Task: estimate the DFT (PBEsol) result for wurtzite AlN (#186) (+3% uniaxial strain along [1-100]).
Answer: average electron effective mass 0.29 m_0

Q: What does DFT (PBEsol) give for antifluorite K2Te?
A: The average electron effective mass is 0.29 m_0.

Task: estimate the r2SCAN meta-GGA result for K2PtBr4 (#123) (+1% biaxial strain in the (001) plane).
Answer: average electron effective mass 0.75 m_0

Q: What does DFT-LDA give for Al3SbAs2 (#119) (remark: doubtful)?
A: The average electron effective mass is 0.33 m_0.

Q: What does GFN1-xTB (tight binding) give for SiGe (P21/m) (remark: doubtful)?
A: The average electron effective mass is 0.31 m_0.

Task: estimate the PBE+D3(BJ) result for Cd2Zn2S3Te (#25).
Answer: average electron effective mass 0.11 m_0

Q: What does r²SCAN+rVV10 give for HgZn2S3 (#44)?
A: The average electron effective mass is 0.16 m_0.

Task: estimate the DFT-LDA result for Cs2PbSnCl6 (#123).
Answer: average electron effective mass 0.20 m_0

Q: What does PBE+D3(BJ)+SOC give for GaBP2 (#156) (remark: doubtful: the gap is so narrow that the bands may be inverted)?
A: The average electron effective mass is 0.32 m_0.

Q: What does r²SCAN+rVV10 give for V2OBr4 (#12)?
A: The average electron effective mass is 19.14 m_0.

Task: estimate the DFT (PBEsol) result for zinc blende CdS (#216) (-1.2% biaxial strain in the (001) plane).
Answer: average electron effective mass 0.11 m_0
When unstrained CdS (phase not stated) is measured, the electron mass is 0.21 m_e (weighted average over directions).

Task: estimate the DFT (PBEsol) result for AgScO2 (#194) (on the lattice of AgGaO2).
Answer: average electron effective mass 0.55 m_0